Computed values

With PBEsol, we obtain for GeSb2Te4 in R-3m a unit-cell volume (hexagonal axes) of 605.5 Å³ and a number of atoms in the cell of 21.